Computed values

1. trigonal RbKPdC2 (P3m1, trigonal): LDA unit-cell volume 116.7 Å³, number of formula units Z 1
2. hcp Zn: r2SCAN unit-cell volume (2 atoms) 28.64 Å³, volume per atom 14.32 Å³